Calculated properties

| crystal | symmetry | functional | cell volume V (Z = 4) [Å³] |
|---|---|---|---|
| FeSi5 | I4/mcm | DFT-PBEsol | 310.1 |